DFT results

crystal  symmetry  system  functional  result
TeF4  P212121  -  r2SCAN + SOC  valence-band spin splitting Δv 10 meV; spin splitting of the conduction band 48 meV; conduction-band spin-splitting constant α 0.25 eV Å
Pb7STe6  C2/m  (001) in-plane biaxial strain of +1%, no out-of-plane cell relaxation  hybrid DFT (HSE06)  theoretical min. direct gap 1.112 eV